Calculated properties

Zn2Hg3Mg2SbTe6 [P1], far pair by r2SCAN+D4 (remark: doubtful: it includes the strain energy of another functional's geometry) → pair interaction energy (negative = attractive) 0.356 eV
Rh5PdMo3Zr9 [P-31m], middle pair by HSE03 (remark: doubtful: it includes the strain energy of another functional's geometry) → pair interaction energy (negative = attractive) -0.246 eV
MnMo5Ru2C4N4 [Cm], middle pair by DFT-r2SCAN (remark: doubtful: the cells may differ in a second way, such as a distortion that only some of them made, so their differences needn't come from the stated change) → pair interaction energy (negative = attractive) -0.656 eV
Ge6Si9Sb [C2/m], far pair by DFT-HSE06 (remark: doubtful: it includes the strain energy of another functional's geometry) → pair interaction energy (negative = attractive) 0.075 eV